Calculated properties

When Sn2PbSi (#115) is calculated with r2SCAN, the cell volume V (4 atoms) is 129.6 Å³ and the volume per atom is 32.40 Å³.
We ran MACE-MPA-0 (machine-learned potential) on InGa4AsPSb3 (P1) and found that its cell volume V is 276.1 Å³, its number of formula units Z is 1 and its volume per atom is 27.61 Å³.
We ran PBEsol on YInN2 (P21/m) and found that its cell volume V is 215.8 Å³, its number of formula units Z is 4 and its volume per atom is 13.49 Å³.
When Al2SeS (R3m) is calculated with rev-vdW-DF2, the cell volume (hexagonal axes) is 280.8 Å³ and the number of atoms in the cell is 12.